Calculated properties

- V2Nb2MoWP6 (space group R3): PBEsol+DMFT Sommerfeld parameter γ 17.02 mJ/(mol K²)